Calculated properties

1. NpCu4Al8 (space group I4/mmm), +4.5% biaxial strain in the (001) plane, other dimensions held: r2SCAN meta-GGA density of states within about 0.4 eV of the Fermi level 0.449 states/eV per atom, spin polarisation near the Fermi level 38.10 %, energy relative to the unstrained cell 48.78 meV/atom, mean in-plane stress, positive in tension 10.25 GPa
2. KHgAs (space group P63/mmc): r2SCAN+rVV10 states at the Fermi level per eV per atom of its element (Hg 5d) 0.009, states at the Fermi level per eV per atom of its element (As 4s) 0.00, states at the Fermi level per eV per atom of its element (As 4p) 0.079
3. monolayer Bi2Se3 on Ag(111): r2SCAN+rVV10 unrelaxed work of separation 0.761 J/m², spacing 2.56 Å, work function of the contact 4.59 eV
4. C12H13CdNO6S2 (space group No. 4): r2SCAN+rVV10 shifted to the HSE06 gap refractive index at long wavelengths 1.72, electronic permittivity 2.96, refractive index at 589 nm 1.75, birefringence at long wavelengths 0.134, birefringence at 589 nm 0.153, Abbe number 33
5. CH4O7P2Pu (space group No. 2): r2SCAN+rVV10 elastic constant (C24) 2.6 GPa, elastic constant (C25) -1.2 GPa, elastic constant (C26) -7.1 GPa, elastic constant (C34) -7.1 GPa, elastic constant (C35) -13.0 GPa, elastic constant (C36) -6.8 GPa
6. PdZr2Te4 (space group No. 12): r2SCAN+rVV10 electrons per atom (filled shells, Te 5p) 4.3, band centre from the Fermi level (filled shells, Te 5p) -3.44 eV
7. Y2TeS (space group No. 166): HSE06 hybrid DFT theoretical band gap 0.00 eV
8. YTiSi (space group P4/nmm): DFT (PBEsol) volume 20.0 Å³/atom
9. Rb2SeBr4 (space group No. 139), -1% biaxial strain parallel to (110): rSCAN energy relative to the unstrained cell 0.575 meV/atom, mean in-plane stress, positive in tension -0.201 GPa
10. tetragonal TaAs(001) on a C15 MgCu2(100) substrate: r2SCAN+rVV10 shortest distance across 2.63 Å
11. In(IO3)3 (space group No. 173): r2SCAN meta-GGA mean on site force constant (In) 269 N/m, mean on site force constant (I) 606 N/m, mean on site force constant (O) 223 N/m
12. Sc3Te2Se (space group P-3m1), -4.5% uniaxial strain along [0001]: r2SCAN meta-GGA lowest optical phonon at the zone centre (negative if imaginary) 101.9 cm⁻¹
13. YRhZn2 (space group No. 63): r2SCAN meta-GGA quadrupole coupling size (Zn) 6.08 MHz, highest NQR line (Zn) 1.70 MHz
14. Al8P3As4Sb (space group Pm): PBEsol+D3 hole mass (harmonic mean over directions) 0.297 m_e
15. V4GaC2 (130) surface (space group No. 63): r2SCAN meta-GGA adsorption energy of whole H2O in r2SCAN -0.85 eV
16. Ni18AlO38 (0001) surface (space group No. 147), nonmagnetic calculation: r2SCAN meta-GGA work function 8.62 eV
17. Ru(0001) on Ti-ended PbTiO3(100) (tetragonal perovskite structure): r2SCAN+rVV10 (remark: this method failed a lab check: a work of adhesion's change between two substrates) work of separation 2.05 J/m², work of adhesion (at most twice the metal's surface energy) 2.05 J/m², contact angle 112 degrees
18. RbLi6(BO3)2F (space group No. 62): r2SCAN meta-GGA isochoric specific heat at 298 K 1.01 J/(g K)
19. Sc12Ni6Au (space group No. 204): r2SCAN meta-GGA bulk modulus 83 GPa
20. LaAlGe (space group No. 109), neutral vacant La site, La-rich chemical potentials: r2SCAN meta-GGA defect formation energy 3.78 eV
21. N2H7I (space group No. 60): r2SCAN+rVV10 electrons per atom (filled shells, N 2p) 4.3, band centre from the valence band top (filled shells, N 2p) -6.25 eV, electrons per atom (filled shells, H 1s) 0.5, band centre from the valence band top (filled shells, H 1s) -7.04 eV, electrons per atom (filled shells, I 5p) 5.7, band centre from the valence band top (filled shells, I 5p) -0.35 eV
22. SrMn(PO4)2 (space group P-1): r2SCAN+U energy above hull 100 meV/atom, density 3.68 g/cm³
23. hexagonal Ni3N: r2SCAN meta-GGA mean linear thermal expansion at 300 K 9.7 ppm/K, mean linear thermal expansion from 300 to 1000 K 11.1 ppm/K, fully quasi harmonic thermal expansion at 300 K 10.3 ppm/K, electrons part of thermal expansion 0.2 ppm/K, mean Gruneisen parameter at 300 K 1.70, thermal pressure at 300 K 6.2 MPa/K; vs experimental value: Ni3N (hexagonal, P6322): linear thermal expansion coefficient = 13 10⁻⁶/K
24. In3Se2SF3 (space group No. 155): r2SCAN meta-GGA theoretical smallest direct gap 1.727 eV